DFT results

According to SOGGA, MgNi2Ga (Pm-3m) (remark: doubtful) has a total energy with respect to the Fm3̄m-ordered phase of 2.187 meV atom⁻¹.